DFT results

r²SCAN run on triclinic SrCa2In2As4 (P1, no. 1), Cm ordering (remark: doubtful: it includes the strain energy of another functional's geometry) finished: energy relative to the C2/m order = -2.991 meV/atom